Computed values

## Li2Cr2O7·2H2O [C2/c]
r²SCAN results
electron Frohlich coupling: 5.92
hole Frohlich coupling: 8.09
mean longitudinal polar phonon: 62 meV

## InSrSi [P63/mmc]
r²SCAN results
plasma frequency: 2.45 eV
rms Fermi velocity: 4.57 ×10⁵ m/s
resistivity times mean free path: 38.4 ×10⁻¹⁶ Ω m²
lowest plasma frequency: 1.99 eV
highest plasma frequency: 3.18 eV
resistivity times mean free path along best axis: 26.0 ×10⁻¹⁶ Ω m²

## LaSrON [P4/mmm]
r²SCAN results
nearest neighbours (La–N): 2.61 Å
nearest neighbours (Sr–O): 2.61 Å

## Mo3Ca2O8 [P-1]
r²SCAN+U results
elastic constant (C44): 34.7 GPa
elastic constant (C55): 46.8 GPa
elastic constant (C66): 48.6 GPa
elastic constant (C14): -4.2 GPa
elastic constant (C15): -1.6 GPa
elastic constant (C16): -17.0 GPa

## Zn3Au2Sr [C2/m]
r²SCAN results
mean Bader basin volume (Sr): 20.2 Å³
mean Bader basin volume (Au): 28.5 Å³
mean Bader basin volume (Zn): 15.4 Å³

## Pt3V2S5Se5 [P3m1]
MS-B86bl results
density of states within about 0.4 eV of the Fermi level: 0.346 states/eV per atom
spin polarisation near the Fermi level: 65.26 %
largest spin moment on one atom: 1.412 μB

## rhombohedral CuLaO3
mBEEF results
computed band gap: 0.00 eV

## FeMn2CoN4 [I-4]
r²SCAN results
elastic constant (C11): 221 GPa
elastic constant (C12): 148 GPa
elastic constant (C13): 140 GPa
elastic constant (C33): 214 GPa
elastic constant (C44): 74.6 GPa
elastic constant (C66): 70.0 GPa

## beta-Ge3N4 [P63/m]
r²SCAN results
computed least direct gap: 2.67 eV

## TiAg2Cs2Te4 [C222]
r²SCAN+rVV10 results
distance to the next valence band: 0.23 eV

## AuNaO2 [Cmcm]
HSE06 results
computed least direct gap: 3.32 eV

## hexagonal CdS (11-20) on a CsPbF3 (110) substrate
r²SCAN+rVV10 results
work of separation: 0.376 J/m²
shortest distance across: 2.21 Å
interface dipole: 0.868 eV

## CuMg4 [I4/m]
r²SCAN results
plasma frequency: 6.75 eV
rms Fermi velocity: 10.7 ×10⁵ m/s
resistivity times mean free path: 12.1 ×10⁻¹⁶ Ω m²
lowest plasma frequency: 6.34 eV
highest plasma frequency: 6.94 eV
resistivity times mean free path along best axis: 11.4 ×10⁻¹⁶ Ω m²

## TaBaRbS4 [Pnma]
r²SCAN+rVV10 results
mean Bader basin volume (Rb): 28.1 Å³
mean Bader basin volume (Ba): 26.9 Å³
mean Bader basin volume (Ta): 14.3 Å³
mean Bader basin volume (S): 33.7 Å³

## Au2Pd3Ti4 [C2/m]
r²SCAN results
nearest neighbours (Ti–Pd): 2.70 Å
nearest neighbours (Ti–Au): 2.75 Å

## PbPt4Ti4Si3 [I-42m], fixed Ti4Pt4GeSi3 cell
r²SCAN50 results
computed band gap: 3.47 eV